We ran r2SCAN+rVV10 on tetragonal Mn2Au(001)/orthorhombic MoP2(010) and found that its work of separation is 3.06 J/m², its shortest distance across is 2.33 Å and its contact potential is -1.03 eV.
When tetragonal PbAc4Te3 (I4/mmm, no. 139) is calculated with r2SCAN+rVV10, the bulk modulus is 53 GPa.
We ran r2SCAN on LaLuCu2O5 (Cm) (+3.6% uniaxial strain along [010]) and found that its volume is 13.1 Å³/atom.
When cubic Hf6SnBi (Pm-3, no. 200) is calculated with r2SCAN, the colour CIELAB (L*) is 76, the colour CIELAB (a*) is 2, the colour CIELAB (b*) is 0.00 and the colour CIELAB (C*) is 2.
When cubic Ba2NiNbO6 (Fm-3m, no. 225) is calculated with r2SCAN+U, the formation energy is -2.69 eV/atom.
When tetragonal ZrGeAs (P4/nmm, no. 129) is calculated with r2SCAN, the states at the Fermi level per eV per atom of its element (Zr 4d) is 0.36, the states at the Fermi level per eV per atom of its element (Ge 4s) is 0.026, the states at the Fermi level per eV per atom of its element (Ge 4p) is 0.19, the states at the Fermi level per eV per atom of its element (As 4s) is 0.012 and the states at the Fermi level per eV per atom of its element (As 4p) is 0.29.
When Sb substituting for Ge (site 1 of 2) in orthorhombic ZrTiGe2O8 (Cmm2, no. 35) (1 of 4 replaced) is calculated with BEEF-vdW, the theoretical widest gap near the Fermi level is 1.774 eV and the theoretical gap between filled and empty levels is 0.000 eV.
When LaMnN2 (Pmmn) is calculated with r2SCAN, the theoretical least direct gap is 0.69 eV.
When Ba2ZnMoO6 (Fm-3m) is calculated with LAK, the mean electron effective mass is 1.53 m_e.
When monoclinic Sr2PdAg2 (C2/m, no. 12) is calculated with r2SCAN, the width of hyperbolic range is 0.00 eV and the mean interband ε2 from 800 to 2500 nm is 25.
When caesium silver antimony bromide double perovskite is calculated with r2SCAN+rVV10, the electron density of states mass is 0.71 m_e, the effective density of conduction states at 300 K is 1.5e+19 per cm³, the distance to the next conduction band is 2.17 eV, the hole mass is 0.36 m_e, the hole density of states mass is 1.0 m_e and the effective density of valence states at 300 K is 2.6e+19 per cm³.
When Sc5TiIn2 (Amm2) is calculated with r2SCAN, the states at the Fermi level per eV per atom of its element (Sc 3d) is 0.55, the states at the Fermi level per eV per atom of its element (Ti 3d) is 0.27, the states at the Fermi level per eV per atom of its element (In 5s) is 0.003 and the states at the Fermi level per eV per atom of its element (In 5p) is 0.10.